tetragonal Ti2As [No. 139]
functional: PBEsol+DMFT
linear specific heat coefficient γ: 6.285 mJ/(mol K²)

tetragonal Sn2V [No. 140]
functional: PBEsol+DMFT
linear specific heat coefficient γ: 9.267 mJ/(mol K²)

Co9AlGa2 [Immm]
functional: PBEsol+DMFT
linear specific heat coefficient γ: 298.2 mJ/(mol K²)

Ta2VWN4 [P3m1], -2.4% biaxial strain in the (0001) plane
functional: PBEsol+DMFT
linear specific heat coefficient γ: 4.368 mJ/(mol K²)

orthorhombic InAl2Ru5 [No. 65], lattice parameters set to Ni5Al2In values
functional: PBEsol+DMFT
linear specific heat coefficient γ: 23.672 mJ/(mol K²)

rhombohedral Nb2GeSe2 [No. 166], uniaxially strained by -3.6% along [1-100]
functional: PBEsol+DMFT
linear specific heat coefficient γ: 7.305 mJ/(mol K²)

cubic Cd2Ti6C [No. 225]
functional: PBEsol+DMFT
linear specific heat coefficient γ: 53.172 mJ/(mol K²)

tetragonal NbSr2O4 [No. 139], uniaxially strained by -1% along [110]
functional: PBEsol+DMFT
linear specific heat coefficient γ: 13.377 mJ/(mol K²)

Zr2TiGa [P4/mmm]
functional: PBEsol+DMFT
linear specific heat coefficient γ: 7.980 mJ/(mol K²)

tetragonal CuSr2O4 [No. 139], P = 4 GPa
functional: PBEsol+DMFT
linear specific heat coefficient γ: 1.995 mJ/(mol K²)

La2Ni4AsPN2 [Amm2]
functional: PBEsol+DMFT
linear specific heat coefficient γ: 20.49 mJ/(mol K²)

RuTlOCl4 [C2/m], sheet, 2 layers
functional: PBEsol+DMFT
linear specific heat coefficient γ: 4.851 mJ/(mol K²)

tetragonal TiYGe [No. 129]
functional: PBEsol+DMFT
linear specific heat coefficient γ: 8.109 mJ/(mol K²)

tetragonal CoTa2 [No. 140]
functional: PBEsol+DMFT
linear specific heat coefficient γ: 5.868 mJ/(mol K²)

trigonal PdCo2La6 [No. 163]
functional: PBEsol+DMFT
linear specific heat coefficient γ: 16.911 mJ/(mol K²)

cubic Co3BSn [No. 221]
functional: PBEsol+DMFT
linear specific heat coefficient γ: 8.725 mJ/(mol K²)

tetragonal Co2RuMgC [No. 123]
functional: PBEsol+DMFT
linear specific heat coefficient γ: 28.465 mJ/(mol K²)

cubic MgNi7 [No. 225], +1% equibiaxial strain in (001)
functional: PBEsol+DMFT
linear specific heat coefficient γ: 108.80 mJ/(mol K²)

tetragonal NiRu2Ti [No. 123]
functional: PBEsol+DMFT
linear specific heat coefficient γ: 12.040 mJ/(mol K²)

rhombohedral GaPt2PdSc4 [No. 166]
functional: PBEsol+DMFT
linear specific heat coefficient γ: 11.632 mJ/(mol K²)

TiW3 [Immm]
functional: PBEsol+DMFT
linear specific heat coefficient γ: 7.584 mJ/(mol K²)

monoclinic Cu5Co [No. 12]
functional: PBEsol+DMFT
linear specific heat coefficient γ: 26.112 mJ/(mol K²)

Mg3Rh2Cu [Cmmm]
functional: PBEsol+DMFT
linear specific heat coefficient γ: 3.036 mJ/(mol K²)

cubic Cu4CoTa [No. 216], lattice parameters set to TaIrCu4 values
functional: PBEsol+DMFT
linear specific heat coefficient γ: 4.896 mJ/(mol K²)

Ti2FeAuCo2Al2 [P-4m2], -0.75% biaxial strain in the (001) plane
functional: PBEsol+DMFT
linear specific heat coefficient γ: 19.376 mJ/(mol K²)

cubic PtTi3 [No. 223], P = 3 GPa
functional: PBEsol+DMFT
linear specific heat coefficient γ: 15.128 mJ/(mol K²)

tetragonal RuScC2 [No. 129]
functional: PBEsol+DMFT
linear specific heat coefficient γ: 7.032 mJ/(mol K²)

orthorhombic MoTaAs2 [No. 44], -2% equibiaxial strain in (100)
functional: PBEsol+DMFT
linear specific heat coefficient γ: 3.596 mJ/(mol K²)

cubic Co7W [No. 225], -1% equibiaxial strain in (001)
functional: PBEsol+DMFT
linear specific heat coefficient γ: 68.296 mJ/(mol K²)

trigonal Al3NiCo2 [No. 156]
functional: PBEsol+DMFT
linear specific heat coefficient γ: 41.496 mJ/(mol K²)

tetragonal Al2ZnRhSr [No. 107]
functional: PBEsol+DMFT
linear specific heat coefficient γ: 6.595 mJ/(mol K²)

Ta3Ru4Zn [R-3m]
functional: PBEsol+DMFT
linear specific heat coefficient γ: 10.128 mJ/(mol K²)